Simulation summary

orthorhombic Rb3(O2)2F (space group No. 71) was studied in r2SCAN meta-GGA, where its unit-cell volume equals 331.7 Å³ and its number of formula units Z equals 2.
Within r2SCAN meta-GGA, rocksalt ZnSe is found to have a conventional cell volume (Z = 4) of 150.4 Å³ and a volume per atom of 18.80 Å³.
Within r2SCAN meta-GGA, rhombohedral Co4GaGe3 (space group No. 146) is found to have a cell volume (hexagonal axes) of 293.8 Å³ and a number of formula units Z of 3.
Within vdW-DF3-opt2, YAlC (space group Cmcm) is found to have a conventional cell volume (Z = 4) of 211.8 Å³.
Within DFT (PBEsol), rocksalt NaBr (space group No. 225) is found to have a volume of the unit cell of 208.2 Å³ and a number of formula units Z of 4.
Within r2SCAN meta-GGA, hexagonal Fe7Sn4 (space group No. 187) is found to have a unit cell volume of 173.1 Å³ and a number of atoms in the cell of 11.
tetragonal LaPtGe3 (space group No. 107) was studied in r2SCAN meta-GGA, where its unit cell volume equals 203.1 Å³ and its number of formula units Z equals 2.
HfTiSi2 (space group P21/m) was studied in DFT (PBE), where its volume of the unit cell equals 129.4 Å³, its number of atoms in the cell equals 8 and its volume per atom equals 16.18 Å³.
KNaAmF6 (space group P-1) was studied in r2SCAN meta-GGA, where its unit cell volume equals 254.9 Å³, its number of atoms in the cell equals 18 and its volume per atom equals 14.16 Å³.
orthorhombic ZrNbFe2Co2 (space group No. 44) was studied in DFT (PBEsol), where its unit cell volume equals 154.5 Å³ and its number of atoms in the cell equals 12.
Within SevenNet-l3i5 (machine-learned potential), Ti2CoAl2 (space group P-1) is found to have a unit cell volume (Z = 1) of 72.82 Å³.
B1 TiC was studied in MACE-MPA-0 (machine-learned potential), where its unit-cell volume (8 atoms) equals 81.32 Å³ and its volume per atom equals 10.17 Å³.
orthorhombic YNp2 (space group No. 65) was studied in r2SCAN meta-GGA, where its volume of the conventional unit cell equals 167.9 Å³ and its number of formula units Z equals 2.
Within r²SCANh, Ca3SnTe4 (space group R-3m) is found to have a unit cell volume (hexagonal axes, Z = 3) of 783.6 Å³ and a volume per atom of 32.65 Å³.
Within r2SCAN meta-GGA, tetragonal ordered Mg0.5Zn0.5O (space group No. 129) is found to have a cell volume (8 atoms) of 76.16 Å³ and a volume per atom of 9.520 Å³.
Within BEEF-vdW, Cd3STe2 (space group Imm2) is found to have a cell volume of 400.4 Å³, a number of formula units Z of 2 and a volume per atom of 33.37 Å³.
Within DFT (PBEsol), Pb2TiSnO6 (space group I4/mmm) is found to have a unit-cell volume (Z = 2) of 255.0 Å³.
Within r²SCAN+U, tetragonal Ni8O9 (space group No. 139) is found to have a volume of the conventional unit cell (Z = 2) of 318.2 Å³ and a volume per atom of 9.360 Å³.
Within PET-OMat-S (machine-learned potential), monoclinic Sc5SiSeS3 (space group No. 8) is found to have a volume of the conventional unit cell of 378.6 Å³ and a number of atoms in the cell of 20.
tetragonal SnO2 (space group No. 137) was studied in revPBE, where its cell volume V equals 73.09 Å³, its number of formula units Z equals 2 and its volume per atom equals 12.18 Å³.
Within r2SCAN meta-GGA, rhombohedral Ca6Hf13N19 (space group No. 148) is found to have a conventional cell volume (hexagonal axes) of 1402 Å³ and a number of formula units Z of 3.
Within r2SCAN meta-GGA, monoclinic InAl3AsBi3 (space group No. 8) is found to have a volume of the unit cell of 495.2 Å³, a number of atoms in the cell of 16 and a volume per atom of 30.95 Å³.
tetragonal BaPbNb2N2O4 (space group No. 107) was studied in MACE-MPA-0 (machine-learned potential) (remark: doubtful: it relaxed to a cell whose proportions differ from the given one's by over 8%), where its unit-cell volume (20 atoms) equals 295.4 Å³.
Within r2SCAN meta-GGA, CuBi2As (space group P4/mmm) is found to have a unit cell volume (4 atoms) of 97.96 Å³ and a volume per atom of 24.49 Å³.